DFT results

LaIn2GaBr6 in R3 by HSE06 => computed lowest direct bandgap 3.61 eV, computed band-gap energy (incl. SOC) 3.53 eV
ZnS in P42/mnm, no. 136 by HSE06 => computed lowest direct bandgap 3.52 eV [lab value: ZnS (β, F-43m): band gap 3.6 eV (0 K)]
Rb3Na3CaBr8 in R-3m, no. 166 by r²SCAN+rVV10 => computed lowest direct bandgap 4.89 eV
Rh2TeSeBr2 in Cm, no. 8 by HSE06 => computed lowest direct bandgap 1.57 eV, computed band-gap energy (incl. SOC) 1.51 eV, computed minimum vertical band gap in the presence of SOC 1.52 eV